DFT results

Formula  Space group  Theory  Result
ScTa2CN2  R-3m  revTPSS  cell volume V (hexagonal axes) 194.6 Å³; number of atoms in the cell 18
RbKZn2Sb2  P-3m1  DFT-LDA  volume of the unit cell 181.3 Å³; number of atoms in the cell 6; volume per atom 30.21 Å³
RbBr2F  Pmc21  r2SCAN meta-GGA  conventional cell volume (8 atoms) 245.5 Å³
MgCu2  Fd-3m  DFT (PBEsol)  conventional cell volume (Z = 8) 333.7 Å³
2H beta-GaSe  -  PBEsol+D3(BJ)  unit cell volume (8 atoms) 184.5 Å³
CsH2N  P1  DFT-LDA  conventional cell volume 67.41 Å³; number of atoms in the cell 4; volume per atom 16.85 Å³
TlHI2  C2/c  DFT-LDA  unit cell volume 532.1 Å³; number of formula units Z 4; volume per atom 33.26 Å³
CoIrSb2Te2  P2_1  r2SCAN meta-GGA  conventional cell volume (12 atoms) 256.8 Å³
Sr(OH)2  Cmc21  r²SCAN+rVV10  volume of the unit cell 255.0 Å³; number of atoms in the cell 20
GeTi2O6  C222  rigid-ion Morse (force field)  volume of the conventional unit cell 332.5 Å³; number of formula units Z 2; volume per atom 18.47 Å³
ZnGeN2  R3m  PBE+D3  unit-cell volume (hexagonal axes) 143.1 Å³; number of atoms in the cell 12
ScInO3  P6_3/mmc  r2SCAN meta-GGA  unit cell volume (10 atoms) 128.0 Å³; volume per atom 12.80 Å³